First-principles data

| Compound | Space group | System | Theory | Remark | Result | experiment |
|---|---|---|---|---|---|---|
| Nb2CS2 | R-3m | - | r2SCAN+rVV10 | - | E_hull 37 meV atom⁻¹; E_coh 6.53 eV per atom; total DOS at the Fermi energy 0.31 per eV per atom; unrenormalized Sommerfeld coefficient γ_0 3.70 mJ/(mol K²); density 5.43 g/cm3 | - |
| hexagonal ScCoSb | P6_3mc, hexagonal | - | r²SCAN | - | E_hull 120 meV atom⁻¹; E_coh 4.39 eV per atom; total DOS at the Fermi energy 0.41 per eV per atom; unrenormalized Sommerfeld coefficient γ_0 2.88 mJ/(mol K²); density 6.87 g/cm3; ΔE_f with SOC -0.625 eV per atom | - |
| tetragonal CaLa2Au2 | P4/mbm, tetragonal | - | r²SCAN | - | E_hull 6 meV atom⁻¹; E_coh 4.10 eV per atom; total DOS at the Fermi energy 1.21 per eV per atom; unrenormalized Sommerfeld coefficient γ_0 14.20 mJ/(mol K²); density 8.16 g/cm3; ΔE_f with SOC -0.763 eV per atom | - |
| HfMn3 | P3m1 | - | r²SCAN | - | E_hull 36 meV atom⁻¹; E_coh 4.12 eV per atom; total DOS at the Fermi energy 0.57 per eV per atom; unrenormalized Sommerfeld coefficient γ_0 5.36 mJ/(mol K²); density 9.16 g/cm3; ΔE_f with SOC -0.111 eV per atom | - |
| Ag2Mg5Cd3I18 | P1 | - | self-consistent phonons (a learned potential corrected by r2SCAN+rVV10, on DFT's structure as the potential relaxed it when warm) | - | SCPH phonon entropy S_ph(300 K) from an ML potential with an r²SCAN correction 1336 J/(mol K); vibrational free energy at 300 K from SCPH with an r2SCAN-corrected potential -69.0 meV atom⁻¹; SCPH anharmonicity parameter σ at T = 300 K with an interatomic potential corrected to the r2SCAN+rVV10 level 0.35 | - |
| rhombohedral BiMg2InO6 | R3, rhombohedral | - | r²SCAN | - | molar heat capacity at constant volume at 50 K 22 J/(mol K); molar heat capacity at constant volume at 100 K 67 J/(mol K); molar heat capacity at constant volume at 200 K 149 J/(mol K); molar heat capacity at constant volume at 298 K 192 J/(mol K); molar heat capacity at constant volume at 600 K 232 J/(mol K); molar heat capacity at constant volume at 1000 K 243 J/(mol K) | - |
| monoclinic TiV2Pd8 | C2/m, monoclinic | - | r²SCAN | - | E_hull 45 meV atom⁻¹; E_coh 4.64 eV per atom; total DOS at the Fermi energy 0.76 per eV per atom; unrenormalized Sommerfeld coefficient γ_0 19.7 mJ/(mol K²); density 10.27 g/cm3 | - |
| rhombohedral Nb2CSe2 | R-3m, rhombohedral | - | r2SCAN+rVV10 | - | E_hull 12 meV atom⁻¹; E_coh 6.25 eV per atom; total DOS at the Fermi energy 0.20 per eV per atom; unrenormalized Sommerfeld coefficient γ_0 2.40 mJ/(mol K²); density 6.76 g/cm3 | - |
| tetragonal Rh4Zn3Al | P4/mmm, tetragonal | - | r²SCAN | - | E_hull 1 meV atom⁻¹; E_coh 4.37 eV per atom; total DOS at the Fermi energy 0.36 per eV per atom; unrenormalized Sommerfeld coefficient γ_0 6.80 mJ/(mol K²); density 9.95 g/cm3 | - |
| SrY2Te4 | C2/m | - | a learned potential, harmonic, at constant volume, without any electrons' part, on a structure that the potential relaxed and DFT didn't | - | harmonic phonon heat capacity at 298 K calculated with a machine-learned potential 170.1 J/(mol K) | - |
| monoclinic Al(OH)2At·2H2O | C2/c, monoclinic | - | r2SCAN+rVV10 | - | entropy of lattice vibrations at 50 K 30 J/(mol K); entropy of lattice vibrations at 100 K 66 J/(mol K); entropy of lattice vibrations at 200 K 133 J/(mol K); entropy of lattice vibrations at 298 K 192 J/(mol K); entropy of lattice vibrations at 600 K 326 J/(mol K); entropy of lattice vibrations at 1000 K 444 J/(mol K) | - |
| monoclinic Li3ScTi2Se6 | C2/m, monoclinic | - | r²SCAN | - | E_hull 24 meV atom⁻¹; E_coh 4.31 eV per atom; total DOS at the Fermi energy 0.09 per eV per atom; unrenormalized Sommerfeld coefficient γ_0 2.5 mJ/(mol K²); density 4.48 g/cm3 | - |
| orthorhombic Gd7YO12 | I2_12_12_1, orthorhombic | - | r²SCAN | - | molar heat capacity at constant volume at 50 K 74 J/(mol K); molar heat capacity at constant volume at 100 K 188 J/(mol K); molar heat capacity at constant volume at 200 K 344 J/(mol K); molar heat capacity at constant volume at 298 K 414 J/(mol K); molar heat capacity at constant volume at 600 K 474 J/(mol K); molar heat capacity at constant volume at 1000 K 490 J/(mol K) | - |
| TiCrMn | I4mm | - | PBEsol+DMFT | - | Sommerfeld coefficient γ 4.773 mJ/(mol K²) | - |
| orthorhombic Cd2GaAsS2 | Cmc2_1, orthorhombic | - | a learned potential, harmonic, on a structure that the potential relaxed and DFT didn't | - | ω_upper/ω_lower of the lowest phonon gap (MLIP, 1 if none) 1.08; zero-point vibrational energy (ZPVE) from a machine-learning interatomic potential 33.9 meV atom⁻¹; vibrational entropy at 298 K from a machine-learning potential 205.8 J/(mol K) | - |
| Al0.39Hf0.25Sr0.21Y0.15O1.52 glass | - | - | r2SCAN+rVV10 | a learned potential made the glass | vibrational entropy (300 K) 2.33 k_B per atom; zero-point vibrational energy 71.7 meV atom⁻¹ | - |
| hexagonal CoPdNi6 | P-6m2, hexagonal | - | PBEsol+DMFT | - | Sommerfeld coefficient γ 198.48 mJ/(mol K²) | - |
| orthorhombic Y3Ag2Ga3 | Cmcm, orthorhombic | - | r²SCAN | - | E_hull 35 meV atom⁻¹; E_coh 3.91 eV per atom; total DOS at the Fermi energy 0.52 per eV per atom; unrenormalized Sommerfeld coefficient γ_0 9.76 mJ/(mol K²); density 6.61 g/cm3 | - |
| tetragonal RuPt | P4/nmm, tetragonal | - | PET-OMAD-S (machine-learned potential) | - | min. optical phonon freq. at Γ (imag. as negative) 92.88 cm^-1; coefficient of linear expansion at 300 K averaged over the three principal axes 7.514 ×10⁻⁶ K⁻¹; thermodynamic Grüneisen parameter γ_th at 300 K 2.321; isobaric heat capacity at 300 K 48.18 J/(mol K); S_298.15 67.76 J/(mol K) | - |
| tetragonal YCoIn4Ga | P4/mmm, tetragonal | - | r²SCAN | - | E_hull 55 meV atom⁻¹; E_coh 3.34 eV per atom; total DOS at the Fermi energy 0.35 per eV per atom; unrenormalized Sommerfeld coefficient γ_0 5.81 mJ/(mol K²); density 7.63 g/cm3 | - |
| trigonal BaAgAu2Zn2 | P-3m1, trigonal | - | r²SCAN | - | E_hull 21 meV atom⁻¹; E_coh 2.89 eV per atom; total DOS at the Fermi energy 0.29 per eV per atom; unrenormalized Sommerfeld coefficient γ_0 4.08 mJ/(mol K²); density 9.65 g/cm3; ΔE_f with SOC -0.451 eV per atom | - |
| monoclinic La3Y2Pd2 | C2/m, monoclinic | - | r²SCAN | - | E_hull 49 meV atom⁻¹; E_coh 4.51 eV per atom; total DOS at the Fermi energy 1.00 per eV per atom; unrenormalized Sommerfeld coefficient γ_0 16.45 mJ/(mol K²); density 6.43 g/cm3 | - |
| V3RhIr2 | P4/mmm | - | r²SCAN | - | E_hull 49 meV atom⁻¹; E_coh 6.12 eV per atom; total DOS at the Fermi energy 0.86 per eV per atom; unrenormalized Sommerfeld coefficient γ_0 12.12 mJ/(mol K²); density 12.96 g/cm3; ΔE_f with SOC -0.507 eV per atom | - |
| rhombohedral TiV2CrC4 | R3m, rhombohedral | using the ZrV2CrC4 cell parameters | PBEsol+DMFT | - | Sommerfeld coefficient γ 16.584 mJ/(mol K²) | - |
| orthorhombic WPd3 | Pmmn, orthorhombic | - | r²SCAN | - | E_hull 77 meV atom⁻¹; E_coh 5.08 eV per atom; total DOS at the Fermi energy 0.62 per eV per atom; unrenormalized Sommerfeld coefficient γ_0 5.84 mJ/(mol K²); density 14.11 g/cm3; ΔE_f with SOC -0.007 eV per atom | - |
| tetragonal VMnRu2 | P4/mmm, tetragonal | - | r²SCAN | - | E_hull 0.0 meV atom⁻¹; E_coh 5.41 eV per atom; total DOS at the Fermi energy 0.60 per eV per atom; unrenormalized Sommerfeld coefficient γ_0 5.64 mJ/(mol K²); density 9.43 g/cm3 | - |
| TaAs | I41md | - | r²SCAN | - | molar heat capacity at constant volume at 50 K 10.8 J/(mol K); molar heat capacity at constant volume at 100 K 28.8 J/(mol K); molar heat capacity at constant volume at 200 K 42.6 J/(mol K); molar heat capacity at constant volume at 298 K 46.4 J/(mol K); molar heat capacity at constant volume at 600 K 49.0 J/(mol K); molar heat capacity at constant volume at 1000 K 49.6 J/(mol K) | - |
| LiTcO4·3H2O | P63mc | - | r2SCAN+rVV10 | - | molar heat capacity at constant volume at 50 K 40 J/(mol K); molar heat capacity at constant volume at 100 K 96 J/(mol K); molar heat capacity at constant volume at 200 K 172 J/(mol K); molar heat capacity at constant volume at 298 K 218 J/(mol K); molar heat capacity at constant volume at 600 K 279 J/(mol K); molar heat capacity at constant volume at 1000 K 312 J/(mol K) | - |
| Pb2IrO6 | Pnnm | - | r²SCAN | - | E_hull 31 meV atom⁻¹; E_coh 4.28 eV per atom; total DOS at the Fermi energy 0.11 per eV per atom; unrenormalized Sommerfeld coefficient γ_0 2.25 mJ/(mol K²); density 9.11 g/cm3; ΔE_f with SOC -0.913 eV per atom | - |
| MgAl2O4 spinel | Fd-3m | - | r2SCAN, harmonic, at constant volume | - | isochoric heat capacity at 298 K from r2SCAN harmonic lattice dynamics 114.8 J/(mol K) | heat capacity = 116 J/(mol K) (300 K) |
| monoclinic Sr3InO | C2/m, monoclinic | - | r2SCAN+rVV10 | - | E_hull 127 meV atom⁻¹; E_coh 3.63 eV per atom; total DOS at the Fermi energy 0.32 per eV per atom; unrenormalized Sommerfeld coefficient γ_0 3.80 mJ/(mol K²); density 4.05 g/cm3 | - |
| monoclinic TiTa3 | C2/m, monoclinic | - | PBEsol+DMFT | - | Sommerfeld coefficient γ 15.792 mJ/(mol K²) | - |